Calculated properties

1. CsSc2ZrAsTe3 in R3m: r2SCAN net magnetic moment 0.00 μB per formula unit
2. orthorhombic lithium nickel vanadium oxide LiNiVO$_4$ in Cmcm, No. 63: r²SCAN+U net magnetic moment 0.00 μB per formula unit
3. monoclinic Ag$_2$CdSiS$_4$ in P2$_1$, No. 4: r2SCAN net magnetic moment 0.00 μB per formula unit
4. orthorhombic CePt intermetallic in Cmcm, No. 63: PBEsol net magnetic moment 0.41 μB per formula unit
5. trigonal TiNbVMoC$_4$ in P3m1, No. 156: r2SCAN net magnetic moment 0.27 μB per formula unit
6. tetragonal lithium barium lead oxide Li$_2$BaPbO$_4$ in I$\bar{4}$2m, No. 121: r2SCAN net magnetic moment 0.00 μB per formula unit
7. PbU2O4F4 in C2/m: r²SCAN+rVV10 net magnetic moment 0.00 μB per formula unit
8. cubic ErZnPb intermetallic in F$\bar{4}$3m, No. 216: LDA (remark: not the ground state) net magnetic moment 2.21 μB per formula unit
9. rhombohedral HfMnZn$_2$ intermetallic in R$\bar{3}$m, No. 166: r2SCAN net magnetic moment 2.3 μB per formula unit
10. monoclinic Na$_3$OsO$_4$(OH)$_2$ in P2$_1$/m, No. 11: r2SCAN net magnetic moment 0.00 μB per formula unit
11. rhombohedral vanadium gallium oxide VGaO$_3$ in R3c, No. 161: v2-sregTM net magnetic moment 2.0 μB per formula unit
12. trigonal bismuth gallium oxide BiGaO$_2$ in P$\bar{3}$, No. 147: r²SCAN+rVV10 net magnetic moment 0.00 μB per formula unit